r²SCAN+U run on Y3VO5(OH)3 (P21/m) finished: elastic constant (C11) = 240 GPa, elastic constant (C12) = 38.6 GPa, elastic constant (C13) = 95.8 GPa, elastic constant (C22) = 204 GPa, elastic constant (C23) = 99.7 GPa, elastic constant (C33) = 211 GPa
r²SCAN+rVV10 run on intermetallic InBi3 (C222) finished: elastic constant (C11) = 100 GPa, elastic constant (C12) = 30.6 GPa, elastic constant (C13) = 30.7 GPa, elastic constant (C22) = 64.9 GPa, elastic constant (C23) = 48.3 GPa, elastic constant (C33) = 74.2 GPa
r2SCAN run on strontium silver tin sulfide SrAg2SnS4 (I222) finished: elastic constant (C11) = 100 GPa, elastic constant (C12) = 37.4 GPa, elastic constant (C13) = 32.4 GPa, elastic constant (C22) = 46.8 GPa, elastic constant (C23) = 29.1 GPa, elastic constant (C33) = 53.6 GPa
r2SCAN run on Zr6OS (R-3) finished: elastic constant (C15) = 13.7 GPa
r2SCAN run on CaGa2SnO6 (R3) finished: elastic constant (C11) = 308 GPa, elastic constant (C12) = 156 GPa, elastic constant (C13) = 88.1 GPa, elastic constant (C33) = 237 GPa, elastic constant (C44) = 62.9 GPa, elastic constant (C14) = 15.9 GPa
r2SCAN run on Ir3Si4 (Pnma) finished: elastic constant (C11) = 434 GPa, elastic constant (C12) = 125 GPa, elastic constant (C13) = 124 GPa, elastic constant (C22) = 356 GPa, elastic constant (C23) = 158 GPa, elastic constant (C33) = 349 GPa
r2SCAN run on orthorhombic CaZrO3 finished: elastic constant (C11) = 311 GPa, elastic constant (C12) = 91.2 GPa, elastic constant (C13) = 118 GPa, elastic constant (C22) = 293 GPa, elastic constant (C23) = 90.8 GPa, elastic constant (C33) = 269 GPa
r2SCAN run on intermetallic MnCoRhAl (F-43m) finished: elastic constant (C11) = 246 GPa, elastic constant (C12) = 128 GPa, elastic constant (C44) = 132 GPa